Computed values

Formula	Space group	Functional	Electronic DOS at the Fermi energy [per eV per atom]
ScGe	Cmcm	r²SCAN	0.47
W4FeIr5	P4/mmm, tetragonal	r²SCAN	0.44
SrIrZnGa2	P4/mmm	r²SCAN	0.58
La2Mg3Al	R-3m, rhombohedral	r²SCAN	0.66
Y6Ag5Ga	Cmmm, orthorhombic	r²SCAN	0.56
RbCuPaTe4	P2_1/m, monoclinic	r2SCAN+rVV10	0.16
La5Ni6In11	Cmmm	r²SCAN	0.33
Zr2CoGa8	P4/mmm, tetragonal	r²SCAN	0.36
RuRh3Pt4	C2/m, monoclinic	r²SCAN	1.46
VFe4Zn	F-43m, cubic	r²SCAN	0.33
Ti5NbBi2	P-4m2, tetragonal	r²SCAN	0.55
La5RhS4	I4/mmm	r2SCAN+rVV10	0.60